Simulation summary

crystal & space group & functional & volume of the conventional unit cell (32 atoms) [Å³] & volume per atom [Å³] \\
\hline
lead cadmium sulfide (Pb3CdS4) & I4/mmm, tetragonal & PBEsol & 776.6 & 24.27 \\